Calculated properties

## LaMnRhGe2 (I-4m2)
r2SCAN results
energy above hull: 0.0 meV/atom
cohesive energy: 4.88 eV/atom
states at Fermi level: 0.43 per eV per atom
unenhanced Sommerfeld coefficient: 5.10 mJ/(mol K²)
density: 7.75 g/cm³

## MgRh3B (Amm2, no. 38)
r2SCAN results
energy above hull: 61 meV/atom
cohesive energy: 5.25 eV/atom
states at Fermi level: 0.70 per eV per atom
unenhanced Sommerfeld coefficient: 8.20 mJ/(mol K²)
density: 8.64 g/cm³

## LaPt4Ag (F-43m, no. 216)
r2SCAN results
energy above hull: 0.0 meV/atom
cohesive energy: 5.71 eV/atom
states at Fermi level: 0.87 per eV per atom
unenhanced Sommerfeld coefficient: 12.36 mJ/(mol K²)
density: 15.32 g/cm³
formation energy with spin-orbit coupling: -0.764 eV/atom

## Ca2SbS (R-3m)
r2SCAN+rVV10 results
energy above hull: 108 meV/atom
cohesive energy: 4.25 eV/atom
states at Fermi level: 0.37 per eV per atom
unenhanced Sommerfeld coefficient: 3.48 mJ/(mol K²)
density: 3.64 g/cm³
formation energy with spin-orbit coupling: -1.682 eV/atom